DFT results

Ti4PN2S (P-6m2); r2SCAN; colour CIELAB (L*) 78; colour CIELAB (a*) 2; colour CIELAB (b*) 1; colour CIELAB (C*) 2
LaAs2P (Pm); r2SCAN; absorption of a small sphere in water (400 to 700 nm) 8.4 μm²/μm³; absorption of a small sphere in water (700 to 1350 nm) 3.4 μm²/μm³
strontium magnesium molybdenum oxide (Sr2MgMoO6) (I4/m); r2SCAN; energy above hull 0.0 meV/atom; cohesive energy 5.70 eV/atom; density 5.29 g/cm³
glaserite-type K3Na(SeO4)2 (P-3m1); r2SCAN; density 3.20 g/cm³; energy above competing phases -6 meV/atom; cohesive energy 3.78 eV/atom
sodium zinc arsenate (NaZnAsO4) (I-4), -2% axial strain in the [100] direction; r2SCAN; static dielectric constant 6.3
Al2NaKH8 (R-3m); r2SCAN shifted to the HSE06 gap; onset of direct absorption at 1 per μm 6.37 eV; calculated onset above band gap 0.43 eV; onset of direct absorption at 10 per μm 6.57 eV; direct absorption at 589 nm 0.00 per μm; efficiency of an ideal solar cell 0.5 μm thick by direct absorption 0.0 %
CoTi2Zr (P4/mmm); r2SCAN; states at the Fermi level 0.91 per eV per atom
CdBa2F6 (Immm); PBEsol; mean electron effective mass 0.60 m_e
PrNaTe2 (Fd-3m), point defect V(Pr), growth conditions giving the lowest defect formation energy; r2SCAN+rVV10 with HSE06 band edges (remark: further charges may be stable); formation energy with Fermi level at valence band top (charge -3) 4.70 eV
Ga4Se3S (Pmc21), point defect V(Ga)^0 (site 3 of 4), 32-atom cell, chemical potentials of the pure elements; rVV10; formation energy 2.34 eV
magnesium chromate(VI) (MgCrO4) (Cmcm), mobile holes (h⁺); r2SCAN+SOC; highest power factor over relaxation time (300 K) 11 ×10¹⁰ W/(m K² s); highest power factor over relaxation time (600 K) 31 ×10¹⁰ W/(m K² s); highest power factor over relaxation time (900 K) 41 ×10¹⁰ W/(m K² s)
ScAgCa2Te4 (P2/m), mobile holes (h⁺); r2SCAN+SOC (remark: The undoped crystal's own electrons and holes change the coefficient by 10 μV/K or more up to 10¹⁹ per cm³ at 600 K and up to 10²⁰ at 900 K, and the second set's often at heavier doping and lower temperature too. Those values, of which some even have their sign reversed, hang on the gap, and on giving electrons and holes the same relaxation time. r2SCAN usually makes a gap too narrow. HSE06 gives these bands a gap of 0.77 eV); Seebeck coefficient at 600 K (doping 1e+18 per cm³) 57 μV/K; Seebeck coefficient at 600 K (doping 1e+19 per cm³) 280 μV/K; Seebeck coefficient at 600 K (doping 1e+20 per cm³) 157 μV/K; Seebeck coefficient at 600 K (doping 1e+21 per cm³) 71 μV/K
α-quartz silicon dioxide, N(O)–C(Si) pair; HSE06; binding energy (positive if they attract) (C_Si(0) + N_O(0) → C_Si–N_O(0)) 0.84 eV; binding energy (positive if they attract) (C_Si(0) + N_O(-1) → C_Si–N_O(-1)) 0.63 eV
Ga4Au3PdY2 (P-4m2); r2SCAN; bulk modulus 112 GPa
zinc telluride (110) [F-43m] covered by bismuth stannate (110) [Fd-3m]; r2SCAN+rVV10 with HSE06 band edges; valence offset (film less substrate) -1.90 eV
CdCuCsCl6 (P312); r2SCAN+rVV10; net magnetic moment 0.00 μB/atom
SnAuSm (P63mc); HSE06; undoped Seebeck coefficient (300 K) -16 μV/K; undoped Seebeck coefficient (600 K) -18 μV/K; undoped Seebeck coefficient (900 K) -15 μV/K
P4/nmm BiOCl(001) on F-43m InAs(100); r2SCAN+rVV10 with HSE06 band edges; valence offset (film less substrate) -3.63 eV; conduction offset (film less substrate) -0.555 eV
Li3NiMn3O8 (P-1); r2SCAN+U; calculated band gap 0.77 eV
HfSiS4 (I41/amd); MACE-MPA-0 (machine-learned potential); bulk modulus 80 GPa
sodium niobium oxide (NaNbO3) (R3c); r2SCANh; calculated band gap 4.19 eV; vs expt.: NaNbO3 (perovskite, Pbcm): band gap = 3.3 eV
Co8Sn (I4/mmm); r2SCAN (remark: metallic, and in good metals electrons carry most of the heat); electronic thermal conductivity by Wiedemann Franz at 300 K (PBEsol) 120 W/(m K); bulk over shear modulus 2.14; longitudinal sound speed 5.65 km/s; transverse sound speed 3.03 km/s; mean sound speed 3.38 km/s; Debye temperature 442 K; minimum lattice thermal conductivity 1.3 W/(m K)
GaZnPt2 (P4/mmm), (111) facet; r2SCAN+rVV10; work function 4.99 eV
PbSi2Ge3 (F222); PET-MAD-S 1.6 (machine-learned potential); energy relative to the C2221 order 14.51 meV/atom